Computed values

HSE06 + spin-orbit coupling run on Cd(OH)Cl (P63mc, no. 186), valence-band holes finished: highest power factor over relaxation time (300 K) = 45 ×10¹⁰ W/(m K² s), highest power factor over relaxation time (600 K) = 67 ×10¹⁰ W/(m K² s), highest power factor over relaxation time (900 K) = 73 ×10¹⁰ W/(m K² s)
HSE06 + spin-orbit coupling run on Y2ScAlO6 (P21/c, no. 14), valence-band holes finished: highest power factor over relaxation time (with a coefficient of at least 100 microvolt per K, 300 K) = 9.3 ×10¹⁰ W/(m K² s)
HSE06 + spin-orbit coupling run on Ga4SnSb2Te (I-42m, no. 121), valence-band holes finished: highest power factor over relaxation time (with a coefficient of at least 100 microvolt per K, 300 K) = 4.3 ×10¹⁰ W/(m K² s), highest power factor over relaxation time (with a coefficient of at least 100 microvolt per K, 600 K) = 14 ×10¹⁰ W/(m K² s), highest power factor over relaxation time (with a coefficient of at least 100 microvolt per K, 900 K) = 33 ×10¹⁰ W/(m K² s)
r²SCAN + spin-orbit coupling run on YbClF (P4/nmm, no. 129), valence-band holes (remark: The undoped crystal's own electrons and holes change the coefficient by 10 μV/K or more up to 10¹⁹ per cm³ at 300 K, up to 10²¹ at 600 K and up to 10²¹ at 900 K, and the second set's often at heavier doping and lower temperature too. Those values, of which some even have their sign reversed, hang on the gap, and on giving electrons and holes the same relaxation time. r2SCAN usually makes a gap too narrow. HSE06 gives these bands a gap of 2.61 eV; The holes are so heavy that they may hop rather than move in bands, which the calculation assumes) finished: highest power factor over relaxation time (300 K) = 1.3 ×10¹⁰ W/(m K² s), highest power factor over relaxation time (600 K) = 0.57 ×10¹⁰ W/(m K² s)
HSE06 + spin-orbit coupling run on KInTe2 (I4/mcm, no. 140), free carriers (electrons) finished: highest power factor over relaxation time (with a coefficient of at least 100 microvolt per K, 300 K) = 2.5 ×10¹⁰ W/(m K² s), highest power factor over relaxation time (with a coefficient of at least 100 microvolt per K, 600 K) = 31 ×10¹⁰ W/(m K² s)
HSE06 + spin-orbit coupling run on SiTe (Cmc21, no. 36), free carriers (electrons) finished: highest power factor over relaxation time (with a coefficient of at least 100 microvolt per K, 600 K) = 16 ×10¹⁰ W/(m K² s), highest power factor over relaxation time (with a coefficient of at least 100 microvolt per K, 900 K) = 28 ×10¹⁰ W/(m K² s)
HSE06 + spin-orbit coupling run on CaY2S4 (Pnma, no. 62), valence-band holes finished: highest power factor over relaxation time (300 K) = 5.6 ×10¹⁰ W/(m K² s), highest power factor over relaxation time (600 K) = 12 ×10¹⁰ W/(m K² s), highest power factor over relaxation time (900 K) = 17 ×10¹⁰ W/(m K² s)
r²SCAN + spin-orbit coupling run on Sr4PtO6 (R-3c, no. 167), valence-band holes (remark: The holes are so heavy that they may hop rather than move in bands, which the calculation assumes) finished: highest power factor over relaxation time (300 K) = 6.0 ×10¹⁰ W/(m K² s), highest power factor over relaxation time (600 K) = 5.4 ×10¹⁰ W/(m K² s), highest power factor over relaxation time (900 K) = 5.0 ×10¹⁰ W/(m K² s)
r²SCAN + spin-orbit coupling run on SrGaAlS4 (P4/nbm), electrons finished: highest power factor over relaxation time (300 K) = 2.9 ×10¹⁰ W/(m K² s), highest power factor over relaxation time (600 K) = 12 ×10¹⁰ W/(m K² s), highest power factor over relaxation time (900 K) = 21 ×10¹⁰ W/(m K² s)
HSE06 + spin-orbit coupling run on Zn2SiO4 (R-3), holes finished: highest power factor over relaxation time (300 K) = 5.4 ×10¹⁰ W/(m K² s), highest power factor over relaxation time (600 K) = 8.8 ×10¹⁰ W/(m K² s), highest power factor over relaxation time (900 K) = 9.3 ×10¹⁰ W/(m K² s)
HSE06 + spin-orbit coupling run on ordered Hf0.25Zr0.75S2 (R-3m, no. 166), free carriers (electrons) finished: highest power factor over relaxation time (300 K) = 13 ×10¹⁰ W/(m K² s), highest power factor over relaxation time (600 K) = 38 ×10¹⁰ W/(m K² s), highest power factor over relaxation time (900 K) = 67 ×10¹⁰ W/(m K² s)
r²SCAN + spin-orbit coupling run on Ag2HgSiSeS3 (Cm, no. 8), free carriers (electrons) (remark: The undoped crystal's own electrons and holes change the coefficient by 10 μV/K or more up to 10¹⁸ per cm³ at 900 K, and the second set's often at heavier doping and lower temperature too. Those values hang on the gap, and on giving electrons and holes the same relaxation time. r2SCAN usually makes a gap too narrow. HSE06 gives these bands a gap of 1.33 eV) finished: highest power factor over relaxation time (300 K) = 3.1 ×10¹⁰ W/(m K² s), highest power factor over relaxation time (600 K) = 12 ×10¹⁰ W/(m K² s), highest power factor over relaxation time (900 K) = 23 ×10¹⁰ W/(m K² s)
HSE06 + spin-orbit coupling run on MgTa2O6 (P321, no. 150), free carriers (electrons) finished: highest power factor over relaxation time (300 K) = 9.2 ×10¹⁰ W/(m K² s), highest power factor over relaxation time (600 K) = 17 ×10¹⁰ W/(m K² s), highest power factor over relaxation time (900 K) = 22 ×10¹⁰ W/(m K² s)
HSE06 + spin-orbit coupling run on Ca2Ag3AsO6 (C2/m, no. 12), valence-band holes finished: highest power factor over relaxation time (with a coefficient of at least 100 microvolt per K, 300 K) = 11 ×10¹⁰ W/(m K² s)
r²SCAN + spin-orbit coupling run on ordered Ba0.5Sr0.5Nb2O6 (P4/mmm, no. 123), valence-band holes finished: highest power factor over relaxation time (300 K) = 37 ×10¹⁰ W/(m K² s), highest power factor over relaxation time (600 K) = 60 ×10¹⁰ W/(m K² s), highest power factor over relaxation time (900 K) = 67 ×10¹⁰ W/(m K² s)
r²SCAN + spin-orbit coupling run on C14H18CdO12S2 (P-1, no. 2), free carriers (electrons) finished: highest power factor over relaxation time (300 K) = 7.2 ×10¹⁰ W/(m K² s), highest power factor over relaxation time (600 K) = 11 ×10¹⁰ W/(m K² s), highest power factor over relaxation time (900 K) = 11 ×10¹⁰ W/(m K² s)
HSE06 + spin-orbit coupling run on La2Al4O9 (Pbam, no. 55), free carriers (electrons) finished: highest power factor over relaxation time (with a coefficient of at least 100 microvolt per K, 300 K) = 5.0 ×10¹⁰ W/(m K² s)
HSE06 + spin-orbit coupling run on LaInWO6 (P-31c, no. 163), free carriers (electrons) finished: highest power factor over relaxation time (with a coefficient of at least 100 microvolt per K, 300 K) = 4.2 ×10¹⁰ W/(m K² s)
r²SCAN + spin-orbit coupling run on YPd2Sb (Fm-3m, no. 225), free carriers (electrons) (remark: The undoped crystal's own electrons and holes change the coefficient by 10 μV/K or more up to 10²¹ per cm³ at 300 K, up to 10²¹ at 600 K and up to 10²¹ at 900 K, and the second set's often at heavier doping and lower temperature too. Those values hang on the overlap, and on giving electrons and holes the same relaxation time. HSE06 gives these bands no gap) finished: highest power factor over relaxation time (300 K) = 0.81 ×10¹⁰ W/(m K² s), highest power factor over relaxation time (600 K) = 3.4 ×10¹⁰ W/(m K² s), highest power factor over relaxation time (900 K) = 5.4 ×10¹⁰ W/(m K² s)
r²SCAN + spin-orbit coupling run on ordered CaGe0.5Si0.5N2 (I-4, no. 82), free carriers (electrons) finished: highest power factor over relaxation time (300 K) = 24 ×10¹⁰ W/(m K² s), highest power factor over relaxation time (600 K) = 41 ×10¹⁰ W/(m K² s), highest power factor over relaxation time (900 K) = 47 ×10¹⁰ W/(m K² s)
HSE06 + spin-orbit coupling run on MgBeSe2 (Cm, no. 8), valence-band holes finished: highest power factor over relaxation time (300 K) = 7.3 ×10¹⁰ W/(m K² s), highest power factor over relaxation time (600 K) = 22 ×10¹⁰ W/(m K² s), highest power factor over relaxation time (900 K) = 39 ×10¹⁰ W/(m K² s)
HSE06 + spin-orbit coupling run on ZnAl2GeN4 (I-42m), electrons finished: highest power factor over relaxation time (300 K) = 2.2 ×10¹⁰ W/(m K² s), highest power factor over relaxation time (600 K) = 9.2 ×10¹⁰ W/(m K² s), highest power factor over relaxation time (900 K) = 23 ×10¹⁰ W/(m K² s)
r²SCAN + spin-orbit coupling run on LiMg2RuH7 (P63/mmc, no. 194), valence-band holes (remark: The holes are so heavy that they may hop rather than move in bands, which the calculation assumes) finished: highest power factor over relaxation time (300 K) = 12 ×10¹⁰ W/(m K² s), highest power factor over relaxation time (600 K) = 15 ×10¹⁰ W/(m K² s), highest power factor over relaxation time (900 K) = 16 ×10¹⁰ W/(m K² s)
r²SCAN + spin-orbit coupling run on Zr2TiNi3PdAs4 (Pm, no. 6), valence-band holes (remark: The undoped crystal's own electrons and holes change the coefficient by 10 μV/K or more up to 10²⁰ per cm³ at 300 K, up to 10²¹ at 600 K and up to 10²¹ at 900 K, and the second set's often at heavier doping and lower temperature too. Those values, of which some even have their sign reversed, hang on the overlap, and on giving electrons and holes the same relaxation time. r2SCAN can close a real gap. HSE06 gives these bands no gap) finished: highest power factor over relaxation time (300 K) = 3.1 ×10¹⁰ W/(m K² s), highest power factor over relaxation time (600 K) = 2.5 ×10¹⁰ W/(m K² s), highest power factor over relaxation time (900 K) = 0.70 ×10¹⁰ W/(m K² s)